DFT results

CrP (P63/mmc); DFT-r2SCAN; CIE 1976 lightness 71; a* -1; CIELAB b* 3; CIELAB chroma C* 3
Hf3Ga2Ge2SiTe (No. 119); r2SCAN+rVV10; crystal density 9.79 g cm⁻³; cohesive energy (E_coh) 5.22 eV atom⁻¹; density of states at the Fermi level 0.291 per eV per atom
SnGe3 (Imm2), (110) surface, 11.9 Å film, hydrogen-capped; DFT-HSE06 (remark: doubtful: it includes the strain energy of another functional's geometry); surface energy referenced to the bulk and molecular H2 0.393 J/m^2
Pd-Pt-Cu compound Pd2PtCu4 (No. 71); DFT-r2SCAN; average Bader volume per Pd atom 15.2 Å³; average Bader volume per Pt atom 18.1 Å³; average Bader volume per Cu atom 11.5 Å³